Computed values

When 1L-PdSe2 in contact with 1T-TaS2 is calculated with r2SCAN+rVV10, the unrelaxed work of adhesion is 0.308 J m⁻², the interfacial spacing is 3.00 Å and the contact work function is 5.19 eV.

We ran r2SCAN+rVV10 on 1L-Sb2Te3 in contact with Pb (111) and found that its unrelaxed work of adhesion is 0.434 J m⁻², its interfacial spacing is 3.219 Å, its contact work function is 3.880 eV and its vacuum level with the sheet relative to that without it is 0.354 eV.

We ran r2SCAN+rVV10 on 1L-BiOBr in contact with Ag (100) and found that its unrelaxed work of adhesion is 0.427 J m⁻², its interfacial spacing is 2.87 Å and its contact work function is 4.29 eV.

We ran r2SCAN+rVV10 on 1L-WSSe (Se side down) in contact with Pb (111) and found that its unrelaxed work of adhesion is 0.384 J m⁻², its interfacial spacing is 3.459 Å, its contact work function is 3.859 eV and its vacuum level with the sheet relative to that without it is 0.906 eV.

We ran r2SCAN+rVV10 on monolayer HfSe2 on TiC(100) and found that its unrelaxed work of adhesion is 0.402 J m⁻², its interfacial spacing is 3.16 Å, its contact work function is 4.70 eV and its vacuum level with the sheet relative to that without it is 0.286 eV.

When 1L-ZrNCl in contact with PdTe2 is calculated with r2SCAN+rVV10, the unrelaxed work of adhesion is 0.214 J m⁻², the interfacial spacing is 3.54 Å, the contact work function is 4.79 eV and the vacuum level with the sheet relative to that without it is 0.0173 eV.

We ran r2SCAN+rVV10 on monolayer MoSe2 on Sb(01-12) and found that its unrelaxed work of adhesion is 0.356 J m⁻², its interfacial spacing is 3.43 Å, its contact work function is 4.20 eV and its vacuum level with the sheet relative to that without it is 0.153 eV.

When 1L-GaSe in contact with IrO2 (110) is calculated with r2SCAN+rVV10, the unrelaxed work of adhesion is 0.416 J m⁻², the interfacial spacing is 2.295 Å, the contact work function is 6.109 eV and the vacuum level with the sheet relative to that without it is -0.479 eV.

We ran r2SCAN+rVV10 on 1L-Bi2Te3 in contact with TiN (110) and found that its unrelaxed work of adhesion is 1.359 J m⁻², its interfacial spacing is 2.518 Å, its contact work function is 3.103 eV and its vacuum level with the sheet relative to that without it is 1.136 eV.

When 1L-PbI2 in contact with Pd (111) is calculated with r2SCAN+rVV10 (remark: the sheet didn't stay whole), the unrelaxed work of adhesion is 1.18 J m⁻², the interfacial spacing is 2.44 Å, the contact work function is 5.32 eV and the vacuum level with the sheet relative to that without it is -0.524 eV.

When 1L-MoS2 in contact with Nb (110) is calculated with r2SCAN+rVV10, the unrelaxed work of adhesion is 2.410 J m⁻², the interfacial spacing is 1.971 Å, the contact work function is 4.684 eV and the vacuum level with the sheet relative to that without it is 0.213 eV.

When 1L-PbI2 in contact with NiSi2 (111) is calculated with r2SCAN+rVV10, the unrelaxed work of adhesion is 0.238 J m⁻², the interfacial spacing is 3.41 Å, the contact work function is 4.62 eV and the vacuum level with the sheet relative to that without it is -0.244 eV.

When 1L-HfS2 in contact with Td-MoTe2 is calculated with r2SCAN+rVV10, the unrelaxed work of adhesion is 0.254 J m⁻², the interfacial spacing is 3.318 Å, the contact work function is 4.753 eV and the vacuum level with the sheet relative to that without it is 0.392 eV.

We ran r2SCAN+rVV10 on monolayer antimonene on RuO2(110) (remark: the sheet didn't stay whole) and found that its unrelaxed work of adhesion is 1.82 J m⁻², its interfacial spacing is 1.58 Å, its contact work function is 5.48 eV and its vacuum level with the sheet relative to that without it is -0.929 eV.

When 1L-MoSi2N4 in contact with Ag (111) is calculated with r2SCAN+rVV10, the unrelaxed work of adhesion is 0.460 J m⁻², the interfacial spacing is 3.04 Å, the contact work function is 4.56 eV and the vacuum level with the sheet relative to that without it is -0.985 eV.

When monolayer GaTe on WSi2(110) is calculated with r2SCAN+rVV10, the unrelaxed work of adhesion is 0.896 J m⁻², the interfacial spacing is 2.733 Å and the contact work function is 4.259 eV.